1. Co2 Fe1 Mn3 Ni2 in #21: PBEsol (remark: doubtful) magnetic moment 0.3 Bohr magnetons per atom
2. Br6 Cs2 Na1 Yb1 in #225: r²SCAN+rVV10 magnetic moment 0.0 Bohr magnetons per atom
3. Al1 Co1 Ge1 in #129: vdW-DF2 magnetic moment 0.1 Bohr magnetons per atom
4. Co5 Pd1 in #164: PBEsol magnetic moment 1.4 Bohr magnetons per atom
5. As2 Li3 Pu1 in #164: r²SCAN magnetic moment 0.8 Bohr magnetons per atom
6. Fe1 In1 Ir2 in #123, P4/mmm-ordered, unlike-pair fraction 67%: r²SCAN magnetic moment 1.1 Bohr magnetons per atom
7. Na2Pb3S4 in R-3m: optB86b-vdW magnetic moment 0.0 Bohr magnetons per atom
8. Rb1 S2 Tb1 in #166: r²SCAN (remark: 4f moments left out) magnetic moment 0.0 Bohr magnetons per atom
9. MnAs in F-43m: r²SCAN magnetic moment 2.0 Bohr magnetons per atom; vs experiment: MnAs (NiAs type, P63/mmc): saturation moment per atom = 1.7 μB
10. Br4 K2 Np1 O2 in #12: r²SCAN+rVV10 magnetic moment 0.0 Bohr magnetons per atom
11. Cd1 Cl2 F2 Rb2, slab model of the (100) surface, ca. 9 Å thick, in the ordered crystal's own setting, outermost Cd sites occupied by Cu: HSE06 magnetic moment 0.1 Bohr magnetons per atom
12. Al2 Ni9 V1 in #123: r²SCAN (remark: the magnetic order is undecided) magnetic moment 0.1 Bohr magnetons per atom